In3Ga2Bi5 (R3m) by MVS => calculated E_gap 0.00 eV
SnS (No. 36) by r2SCAN+rVV10 and r2SCAN => conduction-band Fröhlich electron–phonon coupling constant 0.606, conduction-band polaron binding energy 19 meV, conduction-band polaron mass 0.30 m0, αh 0.608, hole polaron binding energy 19 meV, effective mass of the hole polaron 0.34 m0
La2RhCuZn4 (Amm2) by r2SCAN => mean Bader charge on lanthanum atoms 1.36 e, mean Bader charge on rhodium atoms -1.10 e, mean Bader charge on copper atoms -0.63 e, mean Bader charge on zinc atoms -0.25 e
Be3MgS3Se (No. 156) by PBEsol => formation energy per atom -1.03 eV atom⁻¹